{"compound": "K2PbBi2 intermetallic", "space_group": "Ibam", "method": "DFT-PBEsol", "cell volume V (20 atoms) [Å³]": 849.4}
{"compound": "alpha-quartz BeF2", "space_group": "P3121", "method": "r2SCAN0", "cell volume V [Å³]": 97.11, "number of formula units Z": 3, "volume per atom [Å³]": 10.79}
{"compound": "GaAl5P4As2", "space_group": "Cm", "method": "GFN1-xTB (tight binding)", "cell volume V (24 atoms) [Å³]": 519.4}
{"compound": "K6Au2IBr3", "space_group": "C2", "method": "DFT-PBEsol", "cell volume V [Å³]": 884.8, "number of formula units Z": 2}
{"compound": "MgTiAuZn intermetallic", "space_group": "F-43m", "method": "MS-PBEl", "cell volume V [Å³]": 264.9, "number of formula units Z": 4}
{"compound": "YGa intermetallic", "space_group": "Cmcm", "method": "PET-MAD-S 1.6 (machine-learned potential)", "cell volume V [Å³]": 192.0, "number of formula units Z": 4}
{"compound": "Sr2TiZrO6", "space_group": "P4/mmm", "method": "MACE-MPA-0 (machine-learned potential)", "cell volume V [Å³]": 134.9, "number of formula units Z": 1}
{"compound": "GeSi5", "space_group": "P3m1", "method": "GFN1-xTB (tight binding)", "cell volume V (12 atoms) [Å³]": 268.5}
{"compound": "Ag2Hg2P2Se7S", "space_group": "P1", "method": "DFT (LDA)", "cell volume V [Å³]": 322.6, "number of formula units Z": 1, "volume per atom [Å³]": 23.05}
{"compound": "SrCaMn2O6 (strontium calcium manganese oxide)", "space_group": "Fm-3m", "method": "MACE-MPA-0 (machine-learned potential)", "remark": "not the ground state", "cell volume V [Å³]": 452.6, "number of formula units Z": 4}
{"compound": "Y6Zn2Al3In", "space_group": "I4mm", "method": "PET-OMat-S (machine-learned potential)", "cell volume V [Å³]": 570.9, "number of atoms in the cell": 24}
{"compound": "rutile NbO2", "method": "SevenNet-l3i5 (machine-learned potential)", "cell volume V (6 atoms) [Å³]": 73.40, "volume per atom [Å³]": 12.23}
{"compound": "Li2NiAlO4 (lithium nickel aluminum oxide)", "space_group": "P2/m", "method": "r2SCAN+U", "cell volume V [Å³]": 65.60, "number of formula units Z": 1}
{"compound": "TiSi (titanium silicide)", "space_group": "Cmmm", "method": "MACE-MPA-0 (machine-learned potential)", "cell volume V (4 atoms) [Å³]": 57.73}
{"compound": "MgTi3O6", "space_group": "R-3", "method": "DFT-PBEsol", "cell volume V (hexagonal axes) [Å³]": 318.9, "number of formula units Z": 3}
{"compound": "LiMnO2 (lithium manganese oxide)", "space_group": "C2/c", "method": "r2SCAN+U", "cell volume V [Å³]": 147.8, "number of formula units Z": 4}
{"compound": "Co2Fe intermetallic", "space_group": "I4/mcm", "method": "DFT-PBEsol", "cell volume V [Å³]": 131.8, "number of atoms in the cell": 12, "volume per atom [Å³]": 10.98}
{"compound": "TbTh2Al6 intermetallic", "space_group": "Cmmm", "method": "DFT-r2SCAN", "cell volume V (Z = 2) [Å³]": 415.1}
{"compound": "YOF", "space_group": "P4/nmm", "method": "MACE-MPA-0 (machine-learned potential)", "cell volume V (6 atoms) [Å³]": 72.91, "volume per atom [Å³]": 12.15}
{"compound": "fcc Co", "method": "DFT-PBE", "cell volume V [Å³]": 43.54, "number of atoms in the cell": 4}
{"compound": "SrCaTe2", "space_group": "P4/mmm", "method": "mBEEF", "cell volume V (4 atoms) [Å³]": 143.7}
{"compound": "PbTe2", "space_group": "I4/mcm", "method": "DFT-r2SCAN", "cell volume V [Å³]": 405.6, "number of atoms in the cell": 12}
{"compound": "FeCo2Al3 intermetallic", "space_group": "P4/mmm", "method": "DFT-PBEsol", "cell volume V (Z = 1) [Å³]": 67.90}
{"compound": "Nb3Ag intermetallic", "space_group": "Cmmm", "method": "WC", "cell volume V [Å³]": 139.5, "number of atoms in the cell": 8, "volume per atom [Å³]": 17.43}